First-principles data

compound & symmetry & method & result \\
\hline
β-ReCl$_4$ & - & r2SCAN+rVV10 & C$_v$(50 K) 35.5 J/(mol K); C$_v$(100 K) 71.0 J/(mol K); C$_v$(200 K) 103.0 J/(mol K); C$_v$(298 K) 113.5 J/(mol K); C$_v$(600 K) 122.0 J/(mol K); C$_v$(1000 K) 123.5 J/(mol K) \\
SrIr & P6$_3$/mmc & DFT-r2SCAN & energy above the convex hull 0.0 meV atom⁻¹; cohesive energy 4.82 eV/atom; density of states at the Fermi level 0.26 per eV per atom; unrenormalized Sommerfeld coefficient γ$_0$ 1.24 mJ/(mol K²); density 8.46 g/cm3; formation energy E$_f$ calculated with spin–orbit coupling (SOC) -0.333 eV/atom \\
LaAuZnIn & F-43m & DFT-r2SCAN & energy above the convex hull 88 meV atom⁻¹; cohesive energy 3.40 eV/atom; density of states at the Fermi level 0.42 per eV per atom; unrenormalized Sommerfeld coefficient γ$_0$ 4.00 mJ/(mol K²); density 9.46 g/cm3; formation energy E$_f$ calculated with spin–orbit coupling (SOC) -0.603 eV/atom \\
Zr2Ti & Pnma & DFT-r2SCAN & energy above the convex hull 57 meV atom⁻¹; cohesive energy 5.30 eV/atom; density of states at the Fermi level 0.96 per eV per atom; unrenormalized Sommerfeld coefficient γ$_0$ 6.81 mJ/(mol K²); density 5.93 g/cm3 \\
ZrNi$_2$Hg$_3$ & P6/mmm & PBEsol+DMFT & electronic specific heat coefficient 11.922 mJ/(mol K²) \\
Ba$_2$HfO$_4$ & I4/mmm & DFT-r2SCAN & phonon entropy at 50 K 20.3 J/(mol K); phonon entropy at 100 K 64.4 J/(mol K); phonon entropy at 200 K 140.7 J/(mol K); phonon entropy at 298 K 196.7 J/(mol K); phonon entropy at 600 K 308.7 J/(mol K); phonon entropy at 1000 K 395.5 J/(mol K) \\
Li$_2$NiBr$_5$ & Cm & PBEsol+DMFT & electronic specific heat coefficient 7.888 mJ/(mol K²) \\
LiMgMn$_2$GeAs & P4mm & r2SCAN, quasi-harmonic to first order, at constant pressure, with the electrons' part, if any & r2SCAN isobaric heat capacity at 300 K 143.4 J/(mol K) \\